When Co<sub>2</sub>IO<sub>6</sub> (#163) is calculated with DFT-HSE06, the computed E<sub>gap</sub> is 3.4 eV.
When rocksalt manganese mononitride is calculated with DFT-PBE, the computed E<sub>gap</sub> is 0.0 eV.
We ran HSE06@PBE on cubic aluminum monophosphide (-1% axial strain in the [111] direction) and found that its computed E<sub>gap</sub> is 2.2 eV. As measured, unstrained AlP (zinc blende, F-43m) has a band gap of 2.43 eV (298 K).
When LiS<sub>2</sub>Tl (#122) is calculated with DFT-HSE06, the computed E<sub>gap</sub> is 2.2 eV.
We ran DFT-HSE06 on LiBF4 (Cmcm) and found that its computed E<sub>gap</sub> is 11.2 eV.
We ran DFT-r2SCAN on Ca<sub>2</sub>H<sub>6</sub>Zn (#225) and found that its computed E<sub>gap</sub> is 1.2 eV.
When LiNbO<sub>6</sub>W (#143) is calculated with DFT-HSE06, the computed E<sub>gap</sub> is 4.3 eV.
When InFe3O6 (R3) (+1.5% biaxial strain in the (0001) plane) is calculated with DFT (LDA), the computed E<sub>gap</sub> is 0.4 eV.